| compound | symmetry | method | result |
|---|---|---|---|
| Fe₂Co₂Pd₄As₃P | No. 42 | HSE06 hybrid DFT | unit cell volume 634.6 Å³; number of formula units Z 4 |
| lead(II) telluride | No. 194 | r2SCAN meta-GGA | unit cell volume (Z = 2) 141.8 Å³ |
| ordered Cu₂CdSi₀.₅Ge₀.₅S₄ | No. 6 | HISS | unit cell volume 313.6 Å³; number of atoms in the cell 16 |
| Al(SeH)Se | Pma2 | r2SCAN+D4 | unit cell volume 176.2 Å³; number of atoms in the cell 8 |
| Mg₂GeSiN₄ | No. 82 | optPBE-vdW | unit cell volume 182.9 Å³; number of formula units Z 2 |
| FeCoNiPt | No. 44 | PET-OMat-S (machine-learned potential) | unit cell volume (16 atoms) 198.0 Å³ |
| Ta₃W₂Cr₃N₄ | No. 99 | PET-OMat-S (machine-learned potential) | unit cell volume 137.5 Å³; number of formula units Z 1 |
| Rb4SSe | P4/mmm | PET-MAD-S 1.6 (machine-learned potential) | unit cell volume 246.0 Å³; number of formula units Z 1; volume per atom 41.00 Å³ |
| ScPdAs | No. 216 | r2SCAN meta-GGA | unit cell volume 226.4 Å³; number of formula units Z 4; volume per atom 18.87 Å³ |
| Cs₂Sc₂Sb₂O₇ | No. 164 | r2SCAN meta-GGA | unit cell volume (Z = 1) 295.6 Å³ |
| Ta₅WC₄ | No. 160 | DFT (PBE) | unit cell volume (hexagonal axes) 380.4 Å³; number of formula units Z 3 |
| CdI2-type GeI2 | P-3m1 | r2SCAN+rVV10 | unit cell volume (3 atoms) 106.9 Å³ |
| ordered BaW₀.₈₇₅Mo₀.₁₂₅N₃ | No. 1 | HSE06 hybrid DFT | unit cell volume (40 atoms) 670.8 Å³ |
| Cu2InGaTe4 | I-4 | DFT (PBEsol) | unit cell volume (16 atoms) 449.8 Å³; volume per atom 28.11 Å³ |
| SrIrGe2 | R-3m | MACE-MPA-0 (machine-learned potential) | unit cell volume (hexagonal axes) 261.4 Å³; number of formula units Z 3; volume per atom 21.79 Å³ |
| AuAg | No. 11 | DFT (PBEsol) | unit cell volume (Z = 2) 67.27 Å³ |
| LiNbO3-type gallium iron oxide | No. 161 | r2SCAN meta-GGA | unit cell volume (hexagonal axes) 295.5 Å³; number of atoms in the cell 30 |
| CaSiO₂S | No. 99 | DFT (PBEsol) | unit cell volume (Z = 1) 65.99 Å³ |
| GaGeS | No. 166 | r2SCAN+rVV10 | unit cell volume (hexagonal axes, Z = 6) 398.5 Å³; volume per atom 22.14 Å³ |
| Dy3Au3P4 | I-43d | r2SCAN meta-GGA | unit cell volume (Z = 4) 799.6 Å³ |
| CaMgSn | No. 186 | DFT (PBEsol) | unit cell volume 155.5 Å³; number of formula units Z 2 |
| Cs₂CuBrCl₆ | No. 139 | DFT (PBEsol) | unit cell volume 582.3 Å³; number of formula units Z 2 |
| Ga4As2PSb | I-4 | HSE06 hybrid DFT | unit cell volume (16 atoms) 378.2 Å³; volume per atom 23.64 Å³ |
| Ti2CN | P4/mmm | DFT (PBE) | unit cell volume 39.52 Å³; number of formula units Z 1 |